Calculated properties

tantalum germanide TaGe [P2₁3] by DFT-r2SCAN -> calculated SOC-corrected band gap 0.00 eV
tin vanadium fluoride SnVF₄ [C2/c] by r2SCAN+U+rVV10 -> mass density 5.07 g/cm^3, E_compound − E_competing phases 38 meV per atom
zirconium molybdenum nitride Zr₅MoN₆ [C2/m] by DFT-r2SCAN -> single-crystal elastic constant C46 54.1 GPa
C₁₂H₁₁NO₃ [P1̄] by r2SCAN+rVV10 -> hole effective mass along a direction 35° from [101] 2.7 m0, hole effective mass along a direction 19° from [101̄] 5.9 m0
film of crystalline Nb₃TiC₄ on a-ZrO₂, with 7 O/nm² at the interface by r2SCAN with HSE06 band edges (remark: a learned potential made the glass; doubtful) -> ΦBp 3.816 eV
rubidium ytterbium chloride RbYbCl₃ [P6₃/mmc] by DFT-HSE06 -> calculated band gap Eg 2.60 eV
barium iridium palladium antimonide Ba₂IrPd₃Sb₄ [P4̄m2] by DFT-r2SCAN -> L* (CIELAB colour) 70, a* 6, b* value 7, CIELAB chroma C* 9
Mn16SiC4 [C2/m] by DFT-r2SCAN -> max. atomic-sphere spin moment ms 3.95 Bohr magnetons
ZnAlSbTe [R3m], Eu on Zn's site, in the growth that favours it most by r2SCAN+rVV10 with HSE06 band edges -> E_form (EF at midgap) 1.99 eV
silver aluminium sulfide [Pna2₁] by DFT-r2SCAN -> single-crystal elastic constant C44 20.9 GPa, single-crystal elastic constant C55 17.3 GPa, single-crystal elastic constant C66 19.3 GPa
iridium bismuth phosphide IrBiP [P2₁/c] by r2SCAN + spin-orbit coupling (remark: The undoped crystal's own electrons and holes change the coefficient by 10 μV/K or more up to 10¹⁸ per cm³ at 300 K, up to 10¹⁹ at 600 K and up to 10²⁰ at 900 K, and the second set's often at heavier doping and lower temperature too. Those values, of which some even have their sign reversed, hang on the gap, and on giving electrons and holes the same relaxation time. r2SCAN usually makes a gap too narrow. HSE06 gives these bands a gap of 0.44 eV) -> undoped Seebeck coefficient along the best-conducting direction at 300 K 196 uV/K, undoped Seebeck coefficient along the best-conducting direction at 600 K 130 uV/K, undoped Seebeck coefficient along the best-conducting direction at 900 K 94 uV/K, zero-doping Seebeck coefficient at 300 K in the second most conductive principal direction -105 uV/K, zero-doping Seebeck coefficient at 600 K in the second most conductive principal direction -107 uV/K, zero-doping Seebeck coefficient at 900 K in the second most conductive principal direction -115 uV/K
RbLiMoO4 [Cc], (31-1) surface, ending in O over O by DFT-r2SCAN -> mean surface energy γ 0.35 J/m², position of filled surface states above the valence band edge 0.70 eV, tensile surface stress averaged over both faces and all in-plane directions 0.1 N/m
Li3UF6 [Cmcm] by DFT-HSE06 -> highest magnetic moment on any atom 2.55 Bohr magnetons, saturation magnetic polarisation Js 0.33 T, energy by which FM order is favored over the best competing order 0.0 meV per magnetic atom
Ti2InN [P63/mmc] by DFT-HSE06 (remark: doubtful: it includes the strain energy of another functional's geometry) -> E_form -1.16 eV atom⁻¹
ordered In₀.₅Al₀.₅As₀.₇₅Sb₀.₂₅ [Cm] by DFT-r2SCAN -> mh* (harmonic average over directions) 0.153 m0
HgSn7(SCN)8F8 [Cm] by HSE06+D3 -> net magnetization 0.00 μ_B/atom
C₁₆H₁₂BrNO₃ [P1̄] by r2SCAN+rVV10 -> C 2p orbital occupancy per atom 2.7, occupied C 2p band center relative to the valence band maximum -5.04 eV, H 1s orbital occupancy per atom 0.6, occupied H 1s band center relative to the valence band maximum -6.03 eV, O 2p orbital occupancy per atom 4.6, occupied O 2p band center relative to the valence band maximum -3.93 eV
barium metatantalate [C2/m] by DFT-r2SCAN -> shear modulus 45.6 GPa, modulus of elasticity in tension 118 GPa, Poisson ratio 0.29, mass density 7.01 g/cm^3, bulk modulus (K) 88.5 GPa, A^U 1.2 [experiment: BaTa2O6 (hexagonal, P6/mmm): density = 7.65 g/cm³ (experimental density)]
bismuth nickel tin oxide BiNi₂SnO₆ [R3] by DFT-r2SCAN -> E_form -1.31 eV atom⁻¹
Ta4AlC3 [P63/mmc] by SCAN -> E_form -0.51 eV atom⁻¹
Fe-Pt-Ag compound Fe₄Pt₅Ag [P4/mmm] by DFT-r2SCAN -> plasma frequency ωp 6.45 eV, rms electron group velocity at EF 6.01 ×10⁵ m/s, resistivity–mean free path product (ρλ) 8.62 ×10⁻¹⁶ Ω m², min. plasma freq. 5.18 eV, highest plasma frequency ωp in any direction 7.00 eV, figure of merit ρλ along the optimal transport axis 6.89 ×10⁻¹⁶ Ω m²
Ga(IO3)3 [P63], O vacancy, site 6c at 0.05 0.22 0.89 by r2SCAN with HSE06 band edges (remark: further charges may be stable) -> emission FWHM at 300 K for electron capture in charge state +2 0.74 eV
lanthanum nickel oxide La₉Ni₅O₁₉ [P4/mmm] by DFT-r2SCAN -> calculated band gap Eg 0.00 eV
C₁₀H₁₂N₄O₅ [P1̄] by r2SCAN+rVV10 -> calculated minimum direct band gap 4.64 eV
Fm-3m Ca(111) on P63/mmc InGaO3(0001) by r2SCAN+rVV10 (remark: this method failed a lab check: work of separation) -> work of separation 3.42 J/m²
strontium palladium gallium germanide Sr₂Pd₄Ga₃Ge [P4̄m2] by DFT-r2SCAN -> unsigned quadrupole coupling constant (QCC) of Ge 28.9 MHz, highest Ge NQR frequency 4.81 MHz
barium neodymium gallium oxide BaNdGaO₄ [P2₁2₁2₁], V_{Ba} defect by r2SCAN with HSE06 band edges (remark: further charges may be stable) -> ZPL (e⁻ capture at q = -1) 4.27 eV, reorganization energy for electron capture by the q = -1 defect 1.22 eV, average phonon energy for electron capture in charge state -1 48 meV, Huang–Rhys factor (lower bound) for electron capture in the -1 charge state 25.5, classical barrier for nonradiative electron capture in the -1 charge state 1.92 eV, emission peak energy for radiative electron capture in charge state -1 3.06 eV
iron rhodium silicide FeRhSi [P4/nmm] by DFT-r2SCAN -> dNN(Rh–Si) 2.34 angstrom, dNN(Fe–Si) 2.45 angstrom
calcium lanthanum indium selenide Ca₂LaInSe₄ [P2/m], at a temperature of 300 K by r2SCAN+rVV10 (remark: These force constants put the top of the spectrum at 230 cm⁻¹, where frozen waves give 243, so the fit is doubtful) -> median free path of the heat carriers 14 nm, κ-weighted median phonon speed 1.7 km s⁻¹, median relaxation time τ of the heat carriers 6.6 ps
MgHg4S5 [P3m1] by MACE-MPA-0 (machine-learned potential) -> E_form -0.39 eV atom⁻¹
zirconium nitride Zr₂N [I4₁/amd], +1.5% (001) biaxial strain by HSEsol -> calculated band gap Eg 0.00 eV
Li₂TaN₂F [Pmmn] by DFT-r2SCAN -> cell volume per atom 9.7 Å³/atom